ZrMoP (zirconium molybdenum phosphide) (space group P-62m)
functional: PET-OMAD, quasi-harmonic to first order (on a structure that the potential relaxed and DFT didn't)
coefficient of linear thermal expansion parallel to c at 300 K (machine learning force field): 12.3 10⁻⁶/K

AlTi2C MAX phase
functional: a learned potential, quasi-harmonic to first order, on a structure that the potential relaxed and DFT didn't
coefficient of linear thermal expansion parallel to c at 300 K (machine learning force field): 7.1 10⁻⁶/K
measured: linear thermal expansion coefficient 10 10⁻⁶/K (211 MAX phase, along c, high-temperature diffraction)